At the DFT (PBEsol) level, MgScPtCu [F-43m, cubic] (remark: without LO-TO splitting) shows a top zone-centre optical mode of 287 cm^-1.
At the r2SCAN meta-GGA level, Pt2AgB [Cmcm] shows an unscreened free-electron (Drude) plasma energy of 5.54 eV, a minimum Drude plasma frequency over polarization directions of 3.89 eV, a lowest plasmon frequency of 20.20 eV, a negative of the ratio of the real to the imaginary part of the permittivity at 633 nm of 0.06, a solar energy absorption of an opaque layer of 39 % and a daylight transmission at 10 nm thickness of 22 %.
According to PET-OMat-S (machine-learned potential), Ti3SeS [Cmcm, orthorhombic] has a lowest zone-center optical phonon frequency (negative if imaginary) of 85.33 cm^-1.
According to r2SCAN+rVV10, Y6SnBi2Te3 [C2/m, monoclinic] has a plasma energy ħω_p of 3.74 eV, a √⟨v_F²⟩ of 7.25 ×10⁵ m/s, a product of electrical resistivity ρ and carrier mean free path λ of 26.1 ×10⁻¹⁶ Ω m², a lowest free-carrier plasma energy of 3.67 eV, a max. plasma freq. of 3.82 eV and a resistivity–mean free path product along the best axis of 25.1 ×10⁻¹⁶ Ω m².
According to rVV10, HfWSe2Te2 [P3m1] has a volume per atom of 26.0 Å3/atom.
According to SevenNet-0+D3(BJ) (machine-learned potential), Y2SiMoO8 [I-4] (-1.2% biaxial strain in the (001) plane) has a volume per atom of 11.6 Å3/atom.
At the PET-MAD-S 1.6+D3(BJ) (machine-learned potential) level, InAl4As4Sb [R3m, rhombohedral] shows a second-order elastic constant C44 of 29.97 GPa, a Poisson's ratio (Hill) of 0.276, a HV (empirical estimate) of 4.987 GPa, a vL (polycrystal) of 4.986 km/s, a transverse elastic wave velocity in the polycrystal of 2.772 km/s and a Debye temperature ΘD from the average sound velocity of 314.8 K.
At the r2SCAN+rVV10 level, Y2GeTe4 [C2/m, monoclinic] shows a gravimetric heat capacity at constant volume (298 K) of 0.224 kJ/(kg K).